First-principles data

Sc2SeS in R3m by HSE06 (remark: doubtful: it includes the strain energy of another functional's geometry) -> formation energy -1.94 eV atom⁻¹
hexagonal MoTiTe4 in P-6m2 by LAK (remark: doubtful: it includes the strain energy of another functional's geometry) -> formation energy -0.38 eV atom⁻¹
Ge8Te7Se in R3m by r2SCAN+rVV10 -> formation energy -0.05 eV atom⁻¹
triclinic YPdF5 in P-1 by r2SCAN -> formation energy -3.05 eV atom⁻¹
cubic Sc2FeRu in Fm-3m by r2SCAN -> formation energy -0.26 eV atom⁻¹
Ba3Sr3As4P2 in P-62m by r2SCAN+rVV10 -> formation energy -1.28 eV atom⁻¹
orthorhombic Zr2RuIrB4 in Pmn2_1 by r2SCAN -> formation energy -0.80 eV atom⁻¹
triclinic CuC2N2S2 in P-1 by r2SCAN+D3(BJ) (remark: not the ground state) -> formation energy 0.19 eV atom⁻¹
monoclinic SrSi4O9 in C2 by SCAN+rVV10 -> formation energy -3.18 eV atom⁻¹
Sc4HfZrN4 in C2/m by PET-OMat-S (machine-learned potential) -> formation energy -1.56 eV atom⁻¹
tetragonal Hf8In in I4/mmm by MACE-MPA-0 (machine-learned potential) -> formation energy -0.04 eV atom⁻¹
monoclinic Nd2Fe2Si2C in C2/m by r2SCAN -> formation energy -0.54 eV atom⁻¹
monoclinic Rb2NaUS4 in P2/m by r2SCAN+rVV10 -> formation energy -1.58 eV atom⁻¹
monoclinic CeMn2I8 in C2/m by r2SCAN+U+rVV10 -> formation energy -0.96 eV atom⁻¹
CdSeO4 in Pmn21 by r2SCAN (remark: doubtful: it includes the strain energy of another functional's geometry) -> formation energy -1.00 eV atom⁻¹ [experiment: CdSeO4 (phase not stated): formation enthalpy -151.3 kcal/mol (298 K)]
tetragonal V3Mn2Co in P4/mmm by PBEsol -> formation energy -0.24 eV atom⁻¹
BaGeSe2 in Cc by r2SCAN+rVV10 -> formation energy -1.27 eV atom⁻¹
monoclinic BiCdCl in Cm by r2SCAN+rVV10 -> formation energy -0.63 eV atom⁻¹
monoclinic Ba2GaGeN in P2_1/m by r2SCAN+rVV10 -> formation energy -0.79 eV atom⁻¹
CH4AgClN2S in Pbca by r2SCAN+rVV10 -> formation energy -0.37 eV atom⁻¹
rhombohedral TiMoN2 in R-3m by r2SCAN -> formation energy -1.08 eV atom⁻¹
monoclinic Na5LiBr6 in C2/m by r2SCAN+rVV10 -> formation energy -1.78 eV atom⁻¹
monoclinic Li3Pb2PaSe6 in C2/m by r2SCAN+rVV10 -> formation energy -1.22 eV atom⁻¹
K2MgAu9 in Pmna by r2SCAN -> formation energy -0.31 eV atom⁻¹
Hf3Au4Al2 in C2/m by r2SCAN -> formation energy -0.56 eV atom⁻¹
monoclinic LaYGa2O6 in C2/c by r2SCAN -> formation energy -2.89 eV atom⁻¹
monoclinic LiNiB in P2_1/c by r2SCAN -> formation energy -0.35 eV atom⁻¹
monoclinic CaTiGeO5 in C2/c by MS2 (remark: doubtful: it includes the strain energy of another functional's geometry) -> formation energy -2.76 eV atom⁻¹
monoclinic Na2PuGeSe4 in P2/m by r2SCAN+rVV10 -> formation energy -1.18 eV atom⁻¹
Ag4Zn3 in I4/mmm by MACE-MPA-0 (machine-learned potential) (remark: doubtful: it relaxed to a cell whose proportions differ from the given one's by over 8%) -> formation energy -0.03 eV atom⁻¹
trigonal Hf2Rh3Zn in P-3m1 by r2SCAN -> formation energy -0.88 eV atom⁻¹
tetragonal LaAgO in P4/nmm by HSE06 -> formation energy -2.05 eV atom⁻¹